According to r2SCAN+rVV10 shifted to the HSE06 gap, K3La3HfS8 (R-3m) has an optical absorption edge at 1 μm⁻¹ (direct transitions only) of 3.25 eV, a calculated optical absorption onset relative to Eg of 0.23 eV, an optical absorption edge at 10 μm⁻¹ (direct transitions only) of 3.66 eV, a direct optical absorption coefficient α at λ = 589 nm of 0.00 per μm and a maximum theoretical PV efficiency for a 0.5-micrometer-thick absorber (direct absorption only) of 2.7 %.
According to r²SCAN, tetragonal SnZn₂GeAs₄ (I-4, no. 82) has a second-order elastic constant C16 of -0.4 GPa.
At the r²SCAN level, Ag3VF8 (C222) shows a m*_DOS (electrons) of 7.1 m₀, an effective density of states in the conduction band at room temperature of 4.7e+20 cm^-3, a spacing of the two lowest conduction bands in the spin channel of the CBM of 0.00 eV, an energy separation to the opposite-spin conduction band minimum of 0.47 eV, an effective hole mass of 2.6 m₀ and a density-of-states mass md* for holes of 2.2 m₀.
At the r2SCAN with HSE06 band edges level, the hydrogen interstitial in orthorhombic InMg₂PN₄ (Pmn2₁, no. 31) (in the growth that favours it most) shows a formation energy in the +1 charge state with the Fermi level at the valence band maximum of -0.55 eV and a formation energy in the -1 charge state with the Fermi level at the valence band maximum of 4.87 eV.
According to r2SCAN shifted to the HSE06 gap, monoclinic Y₅O₁₀Te₂Br₃ (C2/m, no. 12) has an optical absorption edge at 1 μm⁻¹ (direct transitions only) of 4.59 eV, a calculated optical absorption onset relative to Eg of 0.03 eV, an optical absorption edge at 10 μm⁻¹ (direct transitions only) of 4.64 eV, a direct optical absorption coefficient α at λ = 589 nm of 0.00 per μm and a maximum theoretical PV efficiency for a 0.5-micrometer-thick absorber (direct absorption only) of 0.0 %.
According to r²SCAN, orthorhombic Ir₂Ru₃Ca₂B₄ (Fmmm, no. 69) has a calculated Eg of 0.00 eV.
At the r²SCAN level, monoclinic Ge₃SiC₂ (Cm, no. 8) (at 5 GPa) shows an average volume per atom of 14.2 Å3/atom.
At the r²SCAN level, a (201)-oriented surface of melilite-type Be₂Pr₂GeO₇ (top layer a half layer of O, then a half layer of O and O) shows a perpendicular relaxation of the outermost oxygen atoms away from the slab's central plane of -0.31 angstrom.
According to r²SCAN, tetragonal Zn₄AuIr₃ (I4/mmm, no. 139) has a shear modulus of 71.2 GPa, a tensile modulus of 192 GPa, a Poisson ratio of 0.34, a volumetric mass density of 15.4 g/cc, a hydrostatic bulk modulus of 206 GPa and an elastic anisotropy (universal index) of 1.6.
According to r²SCAN, Ca8Cu2Al (C2/m) has a CIE 1976 lightness of 85, a CIELAB a* of -3, a color parameter b* of 6 and a CIELAB chroma of 7.
According to HSE, α-Zn3P2 (P42/nmc) has a calculated minimum vertical band gap of 1.205 eV. Experiment gives Zn3P2 (P42/nmc) a band gap of 1.5 eV (300 K, direct).
According to HSE06 + SOC, conduction electrons in orthorhombic strontium zirconium selenide (SrZrSe₃) (Pnma, no. 62) has a S (600 K, doping 1e+18 cm⁻³) of -527 μV K⁻¹, a S (600 K, doping 1e+19 cm⁻³) of -333 μV K⁻¹, a S (600 K, doping 1e+20 cm⁻³) of -154 μV K⁻¹ and a S (600 K, doping 1e+21 cm⁻³) of -35 μV K⁻¹.
According to r²SCAN, Ag2GeTeO6 (R3) (remark: signs depend on the cell's orientation) has an ionic part of the EO coefficient r33 of -0.44 pm/V, an ionic part of the EO coefficient r22 of 0.21 pm/V, an ionic part of the EO coefficient r41 of -0.34 pm/V, an ionic part of the EO coefficient r51 of 0.04 pm/V, an ionic part of the EO coefficient r11 of -0.23 pm/V and an ionic part of the EO coefficient r13 of -0.49 pm/V.
At the HSE06, of the electrons alone, at long wavelengths level, zinc silicate phase III shows a n_max − n_min of 0.013 and an index of refraction of 1.684. As measured, Zn2SiO4 (rhombohedral, R-3) has a size of the birefringence of 0.02. As measured, Zn2SiO4 (willemite, R-3) has a refractive index of 1.691 (at 589 nm).
At the r²SCAN level, Ga2PSb (I-42d) (on the lattice of In2PSb) shows an average nearest-neighbour interatomic distance of 2.637 angstrom and a mean distance between the gallium site and the 4 closest atoms of 2.699 angstrom.
At the GGA-PBEsol level, a neutral silver vacancy in tetragonal Al₂AgTi (I-4m2, no. 119) (36-atom cell, from the pure elements) shows an energy of formation of 1.73 eV.